[PBEsol] Sc3SeSi (001) (space group P21/m), film 15.1 angstroms in thickness: D(E) averaged from about 0.2 eV below to about 0.2 eV above E_F = 0.824 states/eV per atom
[HSE06] TiSiC2 (space group P-4m2), at 1.5 GPa: calculated E_gap = 1.54 eV
[LDA] AgGaSe2 (silver gallium selenide) (space group P-4m2) (remark: doubtful: it includes the strain energy of another functional's geometry): relative total energy (I-42d phase taken as zero) = 32.54 meV atom⁻¹
[r2SCAN+U] Co3O8Yb2 (space group C2): energy above the hull (EAH) = 45 meV atom⁻¹, crystallographic density D_x = 7.72 g/cc, spin-orbit-corrected formation energy per atom = -2.052 eV/atom
[r2SCAN] TaZn (space group P4/nmm): net magnetic moment μ = 0.00 μB/atom
[HSE06] tetradymite-type Sb2SeTe2 (01-111), outermost layer Te, subsurface Sb, from the bulk band edges: CBM depth below vacuum = 4.27 eV
[r2SCAN] LaPt5Si2 (space group Immm): calculated E_gap = 0.00 eV
[r2SCAN with HSE06 band edges] B3Ca5FO9 (space group Cm), Li_Ca defect, Wyckoff site 4b, x = 0.23, y = 0.18, z = 0.64, growth conditions minimizing the defect formation energy (remark: further charges may be stable): defect formation energy at the valence band maximum (q = 0) = 0.93 eV, defect formation energy at the valence band maximum (q = -1) = 2.65 eV
[r2SCAN] Ba3Bi2F12 (space group P1): electron DOS effective mass = 2.5 mₑ, electron effective density of states (Nc) at 300 K = 9.9e+19 cm⁻³, E_CB2 − E_CB1 = 0.18 eV, hole mass = 12 mₑ, hole DOS mass m_dh = 8.1 mₑ, N_V (300 K) = 5.8e+20 cm⁻³
[r2SCAN+rVV10] Ba3Ca2SrTe6 (100) (space group C2/m), outermost layer Te, subsurface BaCaTe, from the bulk band edges: CBM depth below vacuum = 2.89 eV
[r2SCAN] Co2Mg3Mn (space group Fd-3m): average Bader volume per Mg atom = 7.9 Å3, average Bader volume per Mn atom = 16.8 Å3, average Bader volume per Co atom = 27.5 Å3
[vdW-DF-cx] olivine lithium nickel phosphate (remark: in its own antiferromagnetic order): net magnetic moment μ = 0.00 μB/atom
[r2SCAN] Cs2O2 (cesium peroxide) (space group Immm): crystallographic density D_x = 4.70 g/cc, E_compound − E_competing phases = -62 meV atom⁻¹, energy of cohesion = 2.91 eV/atom [experiment: density = 4.74 g/cm³ (powder, X-ray density)]
[r2SCAN+U] CrF7Fr3 (space group Pbam): net magnetic moment μ = 0.18 μB/atom
[r2SCAN] LiNiRhSb (space group P4/nmm), (113) surface, no spin: E_surf = 1.18 J m-2
[r2SCAN] AgS (space group P63/mmc): ħω_p = 3.11 eV, r.m.s. Fermi speed = 5.18 ×10⁵ m/s, ρλ = 26.7 ×10⁻¹⁶ Ω m², ħω_p,min = 1.04 eV, largest principal value of ω_p = 3.74 eV, resistivity–mean free path product along the best axis = 18.6 ×10⁻¹⁶ Ω m²
[r2SCAN] NSe5Ti4 (space group C2/m): occupation n_3d per Ti atom = 2.6, occupied Ti 3d band center relative to the Fermi level = -2.51 eV, occupation n_2p per N atom = 4.2, occupied N 2p band center relative to the Fermi level = -5.11 eV, occupation n_4p per Se atom = 4.4, occupied Se 4p band center relative to the Fermi level = -3.08 eV
[r2SCAN+rVV10] ILiSeSr (space group R-3m): energy separation ΔE to the next valence band = 0.00 eV
[r2SCAN+DMFT at 600 K] Mg2IrTcO6 (space group Pc), double counting: following, bands: r2scan, kelvin: 600: relative change in resistivity for a tenfold reduction in the assumed scattering rate = 59 %
[r2SCAN+rVV10 with HSE06 band edges] Te2SO7 (space group Pmn21), Sn on Te's site (remark: further charges may be stable): 0–0 transition energy for hole capture starting from charge state -2 = 2.83 eV, relaxation energy for hole capture in charge state -2 = 1.30 eV, mean phonon energy of the q → q + 1 hole-capture transition with q = -2 = 54 meV, lower limit of the Huang-Rhys parameter for hole capture at q = -2 = 23.9, crossing-point barrier for nonradiative multiphonon hole capture by the center in charge state -2 = 0.45 eV, peak photon energy emitted if hole capture by the -2 charge state is radiative = 1.53 eV
[r2SCAN] As2Rh5Sr (100) (space group Immm), outermost layer As2Rh5Sr, subsurface As2Rh5Sr: mean in-plane tensile surface stress = 1.8 N/m
[r2SCAN shifted to the HSE06 gap] CoH6KSr (space group F-43m): direct absorption onset at α = 10 μm⁻¹ = 5.97 eV, coefficient of direct absorption for 589 nm light = 0.00 per μm, ideal solar cell efficiency η (thickness L = 0.5 μm, direct absorption) = 0.0 %
[r2SCAN+rVV10] YAuSe2 (space group Pmn21): electron effective mass = 0.37 mₑ
[HSE06] Fe2Ni3PdPt2 (space group C2/m): net magnetic moment μ = 1.37 μB/atom
[r2SCAN] GdNaO12P4 (space group P21/c): N_V (300 K) = 8e+20 cm⁻³, energy offset ΔE to the next same-spin valence band = 0.00 eV, absolute VBM↑–VBM↓ separation = 0.00 eV
[r2SCAN+rVV10 with HSE06 band edges] HgTe2Zn (space group P-4m2), Li_Zn defect: (-1/0) thermodynamic transition level above the valence band edge = 0.02 eV, (-1/0) thermodynamic transition level below the conduction band edge = 0.95 eV
[r2SCAN+rVV10] Se4SiSr2 (space group Pnma): hole effective mass along the b axis = 1.1 mₑ, hole mass parallel to the c-axis = 1.1 mₑ, m*_h,a = 5.6 mₑ
[r2SCAN] GeLiNbO5 (space group Pnma): Fröhlich polaron constant α of conduction electrons = 4.61, conduction-band polaron binding energy = 397 meV, dimensionless Fröhlich hole–phonon coupling constant = 4.27, polaron binding energy for holes = 363 meV, averaged LO-phonon energy E_LO = 80 meV
[r2SCAN+U+rVV10 and PBEsol+U] WOCl3 (tungsten oxytrichloride) (space group P42/mnm) (remark: has imaginary modes): high-frequency dielectric constant ε_∞ = 4.41, refraction index = 2.10, Δn = 0.340, sub-bandgap reflectance = 0.126, clamped-ion polarisability = 14.1 Å³ per formula unit, largest ω_LO among the polar modes = 828 cm⁻¹
[r2SCAN] AlIn5Mg4 (space group P4/mmm): enthalpy of formation = -0.07 eV/atom
[PET-OMat-S (machine-learned potential)] arsenopyrite-type iridium pernitride, uniaxial [100] strain of -0.75%: strain energy E_s = 1.104 meV atom⁻¹, applied uniaxial stress (σ > 0 for tension) = -5.049 GPa
[r2SCAN] B2Ir2Pr (space group Fddd): mean imaginary dielectric constant ε₂ due to interband transitions at wavelengths of 800 to 2500 nm = 19